Computed values

| Crystal | Symmetry | System | Method | Remark | Result | measured |
|---|---|---|---|---|---|---|
| LaAcAs2 | R-3m | - | r2SCAN+rVV10 | - | hole effective mass in the ab plane 0.35 m₀; effective mass of holes in the c direction 0.37 m₀ | - |
| YCr2Fe2 | I4/mmm, #139 | - | r2SCAN | - | G 53.0 GPa; Young modulus 127 GPa; Poisson's ratio ν 0.20; density 6.28 g/cm^3; bulk modulus B 71.6 GPa; universal anisotropy index A^U 0.13 | - |
| A15 Cr3Si | - | - | r2SCAN | - | E_f -0.16 eV/atom | formation enthalpy -0.365 eV/atom (cubic) |
| CrRh3 | Pm-3m, #221 | (111) surface plane, outermost layer CrRh3, subsurface CrRh3 | r2SCAN | - | E_surf 2.17 J/m² | - |
| HgGaS2Cl | Cmc21 | - | r2SCAN+rVV10 | - | E_f -0.74 eV/atom | - |
| PrBi2O4I | P4/mmm | at 600 K | r2SCAN | - | lattice contribution to the thermal conductivity 2.4 W/(m K); lattice thermal conductivity κ_pure of isotopically pure material 2.4 W/(m K); lattice thermal conductivity of a polycrystal with 100 nm grains 2.1 W/(m K); lattice heat diffusivity 1.2 mm²/s; isochoric volumetric heat capacity 2.05 MJ/(m³ K); Cv-weighted anharmonic phonon linewidth as % of frequency 7.6 | - |
| α-InCl | P213 | - | PBE0 | - | calculated Eg^dir 3.57 eV | - |
| Sr6Cr9O2S22 | R-3, #148 | at 600 K | r2SCAN | metallic, and in good metals electrons carry most of the heat; the lattice part leaves out scattering by electrons, so may be too high | lattice thermal conductivity κL of an individual 100 nm crystallite along the a axis 0.71 W/(m K); b-axis κph within one 100 nm crystallite 0.71 W/(m K); intragranular κ_lat along the c axis (grain size 100 nm) 0.48 W/(m K) | - |
| YBi(PO4)2 | I-4m2 | O vacancy, site 8i at 0.32 0 0.1 | r2SCAN with HSE06 band edges | further charges may be stable | (2+/0) transition level above the valence band 2.71 eV; (2+/0) transition level below the conduction band 3.53 eV; (0/−) acceptor level above the valence band 5.00 eV; (0/−) acceptor level below the conduction band 1.24 eV; (−/2−) double acceptor level above the valence band 5.39 eV; (−/2−) double acceptor level below the conduction band 0.86 eV | - |
| Sr2Sn3Ge | Imm2 | - | r2SCAN | - | germanium 4p occupation number per atom 3.1; barycentre of the filled part of the Ge 4p band referenced to the Fermi energy -2.65 eV | - |
| YCu2As2O4Se2 | C2/m | - | r2SCAN | - | zz component of the Y electric-field-gradient tensor in its principal axis system 3.26 ×10²¹ V/m²; η of the EFG at Y 0.42; zz component of the Cu electric-field-gradient tensor in its principal axis system 2.06 ×10²¹ V/m²; η of the EFG at Cu 0.53; absolute value of eQV_zz/h at the copper nucleus 11.0 MHz; highest ν_NQR(Cu) 5.74 MHz | - |
| ordered In0.25Al0.75As | P-43m, #215 | - | r2SCAN | - | volume 24.1 Å^3/atom | - |